CrBe12 in I4/mmm, no. 139 by r2SCAN → mean imaginary part of the interband dielectric function from 800 to 2500 nm 26
Sb4S3 in R-3m, no. 166 by r²SCAN+rVV10 (remark: has imaginary modes) → largest imaginary phonon frequency -96 cm⁻¹, max. phonon frequency 267 cm⁻¹